AMSET without the carriers' screening of phonons (r2SCAN's bands fitted to HSE06's, with spin-orbit coupling) gives Ba3Sn2P4 (P21/c) a relative contribution of polar optical phonons to hole scattering in the pure crystal at 600 K of 96 %, an AMSET peak σS² along the most favorable axis divided by σS² along the least favorable axis at equal p-type doping and 600 K of 3.6, a p-type PF_max (AMSET, best axis, 600 K) of 5.1 μW/(cm K²), an AMSET electrical conductivity at 600 K for a hole concentration of 10¹⁹ cm⁻³ of 3 S/cm and a hole drift mobility μ computed using AMSET at a carrier density of 10¹⁹ cm⁻³ and 600 K of 2 cm²/Vs.